With DFT (PBEsol), we obtain for TaCrIr6 (space group P4/mmm, no. 123) a volume of the unit cell (8 atoms) of 113.0 Å³.

With DFT (PBEsol), we obtain for Pt3Zn3Sn2 (space group P-6m2, no. 187) a unit cell volume (Z = 1) of 132.2 Å³.

Calculations on LaSb2O4Br (space group P4/mmm, no. 123) with vdW-DF-cx yield a unit-cell volume of 137.9 Å³ and a number of atoms in the cell of 8.

With DFT (r2SCAN), we obtain for ZnGe3Sb2 (space group P-421m, no. 113) a cell volume of 329.2 Å³, a number of atoms in the cell of 12 and a volume per atom of 27.43 Å³.

With MACE-MPA-0 (machine-learned potential), we obtain for CGeSi (space group P3m1, no. 156) a unit-cell volume of 171.3 Å³ and a number of atoms in the cell of 12.

Calculations on hexagonal FeGe with MACE-MPA-0 (machine-learned potential) yield a volume of the conventional unit cell (6 atoms) of 85.16 Å³.

Calculations on ZnCr2O4 (space group Fd-3m) with DFT (r2SCAN) yield a unit cell volume of 576.8 Å³, a number of formula units Z of 8 and a volume per atom of 10.30 Å³.

With DFT (PBEsol), we obtain for HfTaC2 (space group R-3m) a unit cell volume (hexagonal axes, Z = 3) of 138.2 Å³.

Calculations on Sc4GaAlN6 (space group C2/m, no. 12) with MACE-MPA-0+D3(BJ) (machine-learned potential) yield a unit cell volume (Z = 2) of 250.0 Å³.

With HSEsol, we obtain for tausonite (SrTiO3) a unit cell volume (Z = 1) of 57.70 Å³.

With DFT (r2SCAN), we obtain for BaCaO2 (space group R-3m, no. 166) a unit cell volume (hexagonal axes) of 207.6 Å³ and a number of formula units Z of 3.

With DFT (r2SCAN), we obtain for TiWO5 (space group C2/m, no. 12) a cell volume (28 atoms) of 364.0 Å³.

With DFT (PBE), we obtain for Bi4Te3S3 (space group Pm, no. 6) a unit-cell volume (10 atoms) of 330.2 Å³.

Calculations on NiSi (space group Pmmn) with MS2 yield a unit cell volume of 45.01 Å³, a number of atoms in the cell of 4 and a volume per atom of 11.25 Å³.

Calculations on Sb3Ga4P6As (space group R3m) with MACE-MPA-0 (machine-learned potential) yield a volume of the conventional unit cell (hexagonal axes) of 1100 Å³ and a number of atoms in the cell of 42.

Calculations on YTi3N5 (space group Pnna) with DFT (r2SCAN) yield a unit-cell volume (36 atoms) of 385.6 Å³.

Calculations on NiAs-type NiPo with DFT (r2SCAN) yield a volume of the unit cell (Z = 2) of 80.76 Å³.

Calculations on Ti2Nb2C3 (space group R-3m, no. 166) with DFT (PBEsol) yield a volume of the unit cell (hexagonal axes) of 243.0 Å³, a number of formula units Z of 3 and a volume per atom of 11.57 Å³.

Calculations on polar orthorhombic HfO2 (space group Pca21, no. 29) with DFT (PBE) yield a volume of the unit cell of 136.6 Å³, a number of atoms in the cell of 12 and a volume per atom of 11.38 Å³.

With MACE-MPA-0 (machine-learned potential), we obtain for W2RuNi (space group I4/mmm, no. 139) a volume of the unit cell of 113.3 Å³, a number of atoms in the cell of 8 and a volume per atom of 14.16 Å³.

With HSEsol, we obtain for YSc2GaC (space group P4/mmm) a unit cell volume (Z = 1) of 95.28 Å³ and a volume per atom of 19.06 Å³.

With hybrid DFT (HSE06), we obtain for InGa3Sb4 (space group R3m, no. 160) a unit cell volume (hexagonal axes, 24 atoms) of 730.2 Å³.

Calculations on In3Ga2Sb4As (space group R3m, no. 160) with MACE-MPA-0 (machine-learned potential) yield a unit cell volume (hexagonal axes) of 971.2 Å³ and a number of formula units Z of 3.

Calculations on Mg2SnSiP4 (space group I-4, no. 82) with r2SCAN+rVV10 yield a unit cell volume of 363.5 Å³, a number of formula units Z of 2 and a volume per atom of 22.72 Å³.